DFT-PBEsol run on rhombohedral ordered Sc₀.₅Al₀.₅N (R-3m) finished: bulk modulus B = 233 GPa